Computed values

With r2SCAN+rVV10, we obtain for Au₃Pr₃Sb₄ (I-43d, cubic) (remark: 4f levels left out) a gap slope with pressure of -3.0 meV/GPa, a calculated gap slope with log volume of 0.26 eV, a calculated least direct gap slope with log volume of -1.43 eV and a hydrostatic bulk modulus of 85.4 GPa.
Calculations on La₂SeF₄ (R-3m, rhombohedral) with DFT (r2SCAN) yield a gap slope with pressure of 48.5 meV/GPa, a calculated gap slope with log volume of -4.75 eV, a calculated least direct gap slope with log volume of -4.75 eV and a hydrostatic bulk modulus of 97.9 GPa.
Calculations on VCdF₆ (P-1, triclinic) with r2SCAN+U yield a gap slope with pressure of -26.3 meV/GPa, a calculated gap slope with log volume of 0.45 eV, a calculated least direct gap slope with log volume of 0.21 eV, a log moment slope with log volume of 0.00 and a hydrostatic bulk modulus of 17.0 GPa.
Calculations on Ba2Zn2P2O (C2/m) with DFT (r2SCAN) yield a gap slope with pressure of -14.8 meV/GPa, a calculated gap slope with log volume of 0.90 eV, a calculated least direct gap slope with log volume of 0.29 eV and a hydrostatic bulk modulus of 60.4 GPa.
Calculations on Cu₂SiO₃ (Imm2, orthorhombic) with DFT (r2SCAN) yield a gap slope with pressure of 24.3 meV/GPa, a calculated gap slope with log volume of -1.94 eV, a calculated least direct gap slope with log volume of -2.24 eV and a hydrostatic bulk modulus of 80.1 GPa.
Calculations on C₁₀H₁₄CuN₄O₁₂ (P-1, triclinic) with r2SCAN+rVV10 yield a gap slope with pressure of -60.4 meV/GPa, a calculated gap slope with log volume of 1.10 eV, a calculated least direct gap slope with log volume of 1.10 eV and a hydrostatic bulk modulus of 18.2 GPa.
With r2SCAN+rVV10, we obtain for CaI₂ (calcium diiodide) (P-3m1, trigonal) a gap slope with pressure of -252 meV/GPa, a calculated gap slope with log volume of 3.41 eV, a calculated least direct gap slope with log volume of 1.12 eV and a hydrostatic bulk modulus of 13.5 GPa.
Calculations on ZnCaSrSbAs (Cmc2₁, orthorhombic) with r2SCAN+rVV10 yield a gap slope with pressure of 44.6 meV/GPa, a calculated gap slope with log volume of -2.04 eV, a calculated least direct gap slope with log volume of -2.04 eV and a hydrostatic bulk modulus of 45.6 GPa.
Calculations on Co₂SiP₄O₁₄ (C2/c, monoclinic) with r2SCAN+U yield a gap slope with pressure of 3.0 meV/GPa, a calculated gap slope with log volume of -0.21 eV, a calculated least direct gap slope with log volume of -0.20 eV, a log moment slope with log volume of 0.01 and a hydrostatic bulk modulus of 70.8 GPa.
With r2SCAN+U, we obtain for Co10Ge3O16 (R-3m) a gap slope with pressure of 23.1 meV/GPa, a calculated gap slope with log volume of -4.22 eV, a calculated least direct gap slope with log volume of -3.81 eV, a log moment slope with log volume of 0.07 and a hydrostatic bulk modulus of 182 GPa.